At the HSE06 with spin–orbit coupling level, holes in B-V2O5 (C2/c) shows a highest power factor over relaxation time (300 K) of 8.6 ×10¹⁰ W/(m K² s), a highest power factor over relaxation time (600 K) of 25 ×10¹⁰ W/(m K² s) and a highest power factor over relaxation time (900 K) of 42 ×10¹⁰ W/(m K² s).